Calculated properties

According to HSE06, monoclinic C6H8Cl2N2Pd [P2/c] ((010) in-plane biaxial strain of +2%, no out-of-plane cell relaxation) has a theoretical minimum direct band gap of 3.042 eV.

At the r²SCAN+U level, tetragonal GaCrMoO6 [P42nm] shows a mean Ga Bader volume of 6.9 Å3, a mean Cr Bader volume of 7.6 Å3, a mean Mo Bader volume of 8.3 Å3 and a mean O Bader volume of 11.7 Å3.

According to r2SCAN, orthorhombic KV2SbO8 [Pnma] (at 300 kelvin) has a heat capacity at constant volume (C_v) of 2.08 MJ/(m³ K) and a cubic anharmonic force as a percentage of the harmonic force at classical thermal displacements of 14.

According to HSE06, the F_{O}–H_{i} pair in corundum (Al2O3) (remark: shallow levels aren't counted) has a most negative thermodynamically stable charge state of -2 e.

According to r2SCAN, orthorhombic VMn3Ru4 [Pmmm] has a V-3d N(E_F) per eV per V atom of 0.50, a Mn-3d N(E_F) per eV per Mn atom of 0.27 and a Ru-4d N(E_F) per eV per Ru atom of 0.54.

According to r²SCAN+SOC, La2Co2SnSi [P4mm] has a m_L(Co) with spins along the c direction of 0.063 μB and an orbital magnetic moment of cobalt with spins along the a axis of 0.071 μB.

At the PBEsol+U level, rhombohedral Li3CuCl4 [R3m] shows a theoretical band gap of 2.54 eV.

At the r2SCAN level, a random alloy of Ga0.875Mo0.125N [P63mc] shows a ΔE_mix of 106.7 meV atom⁻¹, an enthalpic interaction parameter of 1.950 eV per shared site, a net spin magnetization of 0.03 μB per atom, a ρ of 6.20 g/cc and an excess volume relative to Vegard's law of 1.8 %.

At the r2SCAN level, trigonal BaCdIO6 [P312] shows a magnetisation μ_0M of 0.078 T and a spin polarization P at the Fermi energy of -100 %.

At the r²SCAN+rVV10 level, tetragonal AgPbPuCl6 [P42nm] shows an energy above the convex hull of 74 meV atom⁻¹, an E_coh of 3.66 eV atom⁻¹, a ρ of 4.83 g/cc and a SOC-corrected formation energy of -1.629 eV atom⁻¹.

According to HSE06, TiO2-OI [Pbca] has a clamped-ion dielectric permittivity ε(∞) of 6.26, a min ω_opt(Γ) of 119 cm^-1 and a highest Γ-point phonon frequency including LO–TO splitting of 862 cm^-1. Measurements on TiO2 (rutile, P42/mnm) find an electronic permittivity of 7.37 (weighted mean over directions).

At the r2SCAN level, Cu2ZnSiSe2S2 [C2] shows an electron effective mass of 0.20 mₑ.

According to r2SCAN, monoclinic LaAu2O4 [C2/c] (at 300 kelvin) has a lattice heat conductivity of 7.9 W/m·K, a lattice contribution to thermal conductivity in the isotopically pure limit of 7.9 W/m·K, a κ_lat (grain size 100 nm) of 5.0 W/m·K, a lattice thermal diffusivity α_L of 3.2 mm²/s, a heat capacity at constant volume (C_v) of 2.45 MJ/(m³ K) and a specific-heat-weighted anharmonic phonon linewidth in percent of frequency of 2.0.

According to r²SCAN+rVV10, MgO (100)/LaAsTe (101) has a work of separation per unit area of 0.452 J m⁻², a shortest distance across the interface of 2.49 Å and an interfacial dipole of -1.03 eV.

At the r2SCAN level, a (110)-oriented orthorhombic HfZrO surface [Cmmm] shows a WF of 4.00 eV.

According to HSE06, Ba4ScU3O12 [C2/m] has a maximum absolute local magnetic moment on U (atomic-sphere integration) of 1.64 μB.